Computed values

HfO2 [P21/c, No. 14], interstitial Co (Co(i)) diffusion, monoclinic, charge state 0, unpaired electrons: 1 | r²SCAN | migration barrier (within the (1 0 0) plane): 2.13 eV | upper bound on the migration barrier (in all three dimensions): 2.95 eV